With PET-MAD-S 1.6 (machine-learned potential), we obtain for SnNb<sub>2</sub>O<sub>6</sub> (C2/c) (biaxial ε<sub>∥</sub> = +3%, (001) plane) a strain energy per atom of 14.30 meV per atom and a mean in-plane stress σ<sub>∥</sub> (positive = tensile) of 5.687 GPa.
Calculations on zincblende MgTe (uniaxial strain ε = -3.6% along [001]) with r2SCAN yield a strain energy per atom of 2.830 meV per atom and a uniaxial tensile stress (negative in compression) of -0.715 GPa.
With LDA, we obtain for L10 TiRh (uniaxial strain ε = -3% along [001]) (remark: doubtful) a strain energy per atom of 5.113 meV per atom.
With r2SCAN, we obtain for ordered Sn<sub>0.5</sub>Ge<sub>0.25</sub>Si<sub>0.25</sub> (P-4m2) (biaxial ε<sub>∥</sub> = -0.5%, (001) plane) a strain energy per atom of 0.515 meV per atom and a mean in-plane stress σ<sub>∥</sub> (positive = tensile) of -0.523 GPa.
Calculations on CoNi5 (C2/m) (-1% biaxial strain in the (001) plane) with MEAM (force field) yield a strain energy per atom of 2.898 meV per atom and a mean in-plane stress σ<sub>∥</sub> (positive = tensile) of -4.362 GPa.
Calculations on BeZnSe<sub>2</sub> (R3m) (+3% [0001] uniaxial strain, lateral dimensions fixed) with r2SCAN yield a strain energy per atom of 7.841 meV per atom and a uniaxial tensile stress (negative in compression) of 4.220 GPa.
Calculations on wurtzite ZnS (P6<sub>3</sub>mc) (+2% biaxial strain parallel to (10-10), zero out-of-plane strain) with r2SCAN yield a strain energy per atom of 8.344 meV per atom and a mean in-plane stress σ<sub>∥</sub> (positive = tensile) of 3.451 GPa.
Calculations on Ba<sub>2</sub>LiAuAs<sub>2</sub> (P-6m2) (biaxial ε<sub>∥</sub> = +2%, (10-10) plane) with HISS+SOC yield a strain energy per atom of 6.733 meV per atom and a mean in-plane stress σ<sub>∥</sub> (positive = tensile) of 1.912 GPa.
With CHGNet 0.3.0 (machine-learned potential), we obtain for IrAl2 (Fm-3m) (+2% uniaxial strain along [111]) a strain energy per atom of 0.439 meV per atom and a uniaxial tensile stress (negative in compression) of 0.549 GPa.
Calculations on Ba<sub>6</sub>InGaO<sub>10</sub> (I-42m) (+3% biaxial strain parallel to (001), zero out-of-plane strain) with CHGNet 0.3.0 (machine-learned potential) yield a strain energy per atom of 11.55 meV per atom and a mean in-plane stress σ<sub>∥</sub> (positive = tensile) of 2.901 GPa.
With r²SCAN+D4, we obtain for MgBiO<sub>3</sub> (R-3) (biaxial ε<sub>∥</sub> = +1%, (10-10) plane) a strain energy per atom of 2.053 meV per atom and a mean in-plane stress σ<sub>∥</sub> (positive = tensile) of 2.439 GPa.
With r2SCAN, we obtain for RbIn<sub>2</sub>TlSe<sub>4</sub> (P-6m2) (biaxial ε<sub>∥</sub> = +1%, (10-10) plane) a strain energy per atom of 1.235 meV per atom and a mean in-plane stress σ<sub>∥</sub> (positive = tensile) of 0.701 GPa.
Calculations on CoCu5 (P4/mmm) (+2.25% uniaxial strain along [001]) with MEAM (force field) yield a strain energy per atom of 1.676 meV per atom and a uniaxial tensile stress (negative in compression) of 2.065 GPa.
With r2SCAN, we obtain for Na<sub>2</sub>LiTaS<sub>4</sub> (P-42m) (uniaxial strain ε = -1% along [100]) a strain energy per atom of 0.290 meV per atom and a uniaxial tensile stress (negative in compression) of -0.260 GPa.
With HISS, we obtain for CaRh<sub>3</sub>Ge<sub>2</sub> (P6/mmm) (uniaxial strain ε = -3% along [0001]) (remark: doubtful) a strain energy per atom of 9.867 meV per atom.